Computed values

BLaPtRh3 [P6/mmm], face: (1 0 0) by r2SCAN -> surface energy of the lowest termination of (100) 1.42 J/m²